DFT results

Within r2SCAN meta-GGA, Rh3NiAl2 (P4/mmm) is found to have a unit cell volume (Z = 1) of 77.86 Å³ and a volume per atom of 12.98 Å³.